First-principles data

* ScZr₉Al₂ (P4/mmm, No. 123): DFT-r2SCAN bare Drude plasma energy 2.73 eV, lowest principal unscreened plasma frequency 2.27 eV, lowest plasmon excitation energy 15.95 eV, −ε′/ε″ (633 nm) 0.23, absorptance averaged over the solar spectrum in the opaque limit 37 %, daylight transmittance of a 10 nm film 22 %
* β-Si₃N₄, O-for-N substitution: DFT-HSE06 (remark: the host may rearrange around O_N(-1); the host may rearrange around O_N(-3); some electrons of O_N(-3) may be the host's own) trap level E_t − E_v (-3/-1) 5.18 eV, trap depth E_c − E_t (-3/-1) 0.59 eV
* NiCo₂Mn₃(PO₄)₆ (P1, No. 1): r²SCAN+U shifted to the HSE06 gap calculated E_onset − E_g 0.51 eV, threshold energy for direct absorption of 10 per micrometer 2.68 eV, α_dir(589 nm) 0.81 per μm, limiting efficiency of a 0.5-micrometre-thick solar cell based on the direct absorption spectrum 19.8 %
* RhTiTe₄ (C2/m, No. 12): r²SCAN+rVV10 rhodium electric field gradient (V_zz) 3.66 ×10²¹ V/m², η of the EFG at Rh 0.07, titanium electric field gradient (V_zz) -3.93 ×10²¹ V/m², η of the EFG at Ti 0.12, magnitude of the Ti quadrupole coupling constant 23.5 MHz, max. NQR freq. (Ti) 5.02 MHz
* BaMn₂Sn₂ (I4/mmm, No. 139): DFT-r2SCAN volume 26.6 Å³ per atom
* LaRhTe (P3m1, No. 156): DFT-r2SCAN minimum Rh–Te interatomic distance 2.63 angstrom, minimum La–Rh interatomic distance 3.21 angstrom
* Zr₂InN (R3m, No. 160): DFT-PBEsol lowest Γ-point phonon frequency excluding acoustic modes (imaginary reported as negative) 84.99 cm^-1
* CeIn₃Br₆ (P2₁/c, No. 14): r²SCAN+U ΔH_f -1.33 eV atom⁻¹
* Ho₅Ir₂ (C2/c, No. 15): DFT-r2SCAN modulus of rigidity (G) 25.4 GPa, Young's modulus E 68.5 GPa, Poisson's ratio 0.35, density ρ 11.3 g/cm3, bulk modulus under hydrostatic loading 75.4 GPa, universal anisotropic index 0.69
* Mg₄SeTe₃ (R3m, No. 160): DFT-HSE06 calculated energy band gap 2.80 eV
* Y₃Pt₄In₄ (Immm, No. 71): DFT-r2SCAN optical absorption per unit volume of a small spherical particle in water between 400 and 700 nm 19 μm²/μm³, optical absorption per unit volume of a small spherical particle in water between 700 and 1350 nm 5.4 μm²/μm³
* hexagonal La₂O₃ (P3̄m1, No. 164): DFT-r2SCAN one-dimensional rms displacement of La atoms at 0 K 0.033 angstrom, one-dimensional rms displacement of O atoms at 0 K 0.063 angstrom
* Pt3Ni2Au (P4/mmm), at 7.5 GPa: HISS electronic density of states near the Fermi level (within about 0.2 eV) 0.302 states/eV per atom, DOS spin polarization near E_F -22.52 %, largest atomic spin magnetic moment 1.417 μB
* In₃AlP₂As₂ (Fmm2, No. 42): DFT-HSE06 G_H 36.13 GPa, Young's modulus E in the Hill approximation 92.09 GPa, ν_VRH 0.274, empirically estimated Vickers hardness 5.456 GPa, v_L (polycrystal) 4.945 km/s, aggregate shear-wave velocity V_S 2.758 km/s
* Sc₂ZrIr₂ (P3̄m1, No. 164): DFT-r2SCAN interband part of Im ε(ω) at a photon energy of 3 eV 12, interband part of Im ε(ω) at a photon energy of 5 eV 13
* GaVO₄ (I4̄, No. 82): MS0 electron effective mass m* 3.00 m₀
* KNaNdNbO₅ (P4/nmm, No. 129), (101) surface plane, top layer Na, then 2 O: DFT-r2SCAN half the trace of the surface stress tensor (tensile positive) 0.1 N/m
* La₆Sb₂Te₃S (C2/m, No. 12): r²SCAN+rVV10 Fermi-level density of states g(E_F) in the presence of SOC 0.37 per eV per atom
* LiNbO3-type ZnSnO₃ (R3c, No. 161), (0001) surface plane, top layer a half layer of Sn, then 3 O, from the bulk band edges: DFT-HSE06 E_vac − E_CBM 5.36 eV
* ScCu₂Zn (Fm3̄m, No. 225): DFT-HSE06 ΔH_f -0.26 eV atom⁻¹
* Ca₂ScAlS₅ (Cmc2₁, No. 36): DFT-r2SCAN electron effective mass m* 0.65 m₀
* C₆H₆N₁₀O₈ (P1̄, No. 2): r²SCAN+rVV10 minimum H–N interatomic distance 1.01 angstrom, minimum O–N interatomic distance 1.23 angstrom, shortest N–N bond length 1.32 angstrom, minimum C–N interatomic distance 1.33 angstrom
* YbAu₂ (I4/mmm, No. 139): DFT-r2SCAN R at λ = 450 nm 51 %, R at λ = 550 nm 56 %, R at λ = 633 nm 51 %, R at λ = 650 nm 53 %
* Cd₂Zn₂Te₃Se (C2, No. 5), (111̄) surface plane, top layer CdTe, then ZnTe, from the bulk band edges: DFT-HSE06 surface ionization potential 5.79 eV
* Zn5STe4 (Cm), Sb substituting for Zn (next to 4 Te), 1 in 25: DFT-r2SCAN substitution energy 2.99 eV
* ML WSSe (Se side down)/Bi (0001): r²SCAN+rVV10 rigid work of separation 0.269 J/m2, vertical distance between the monolayer and the surface 3.511 angstrom, contact work function 3.906 eV, vacuum-level shift ΔE_vac upon sheet adsorption 0.655 eV
* TiNb₂Al (Fm3̄m, No. 225): DFT-r2SCAN density ρ 6.27 g/cm3, E_hull (compound itself excluded from the hull) 246 meV atom⁻¹, cohesive energy of the solid 5.32 eV atom⁻¹, density of states at the Fermi level 1.31 per eV per atom
* K₂SiO₂(OH)₂·5H₂O (P2₁, No. 4): r²SCAN+rVV10 silicon electric field gradient (V_zz) -2.74 ×10²¹ V/m², η of the EFG at Si 0.57
* GdAsO₃ (P2₁/c, No. 14): DFT-r2SCAN minimum As–O interatomic distance 1.76 angstrom, minimum Gd–O interatomic distance 2.39 angstrom
* Ba₂SrTeO₆ (C2/m, No. 12): DFT-r2SCAN (remark: without LO-TO splitting) highest optical phonon frequency at Γ 727 cm^-1
* Sr6NiRu2O12 (C2/m), at 600 K: r²SCAN+U median mean free path Λ of thermal energy carriers 13 nm, thermal-conductivity-weighted median phonon group velocity 3.2 km/s, median relaxation time of heat-carrying phonons 4.1 ps
* MgCdS2 (P3m1): DFT-r2SCAN vibrational Helmholtz energy A_vib at 50 K 38 meV atom⁻¹, vibrational Helmholtz energy A_vib at 100 K 34 meV atom⁻¹, vibrational Helmholtz energy A_vib at 200 K 17 meV atom⁻¹, vibrational Helmholtz energy A_vib at 298 K -10 meV atom⁻¹, vibrational Helmholtz energy A_vib at 600 K -135 meV atom⁻¹, vibrational Helmholtz energy A_vib at 1000 K -359 meV atom⁻¹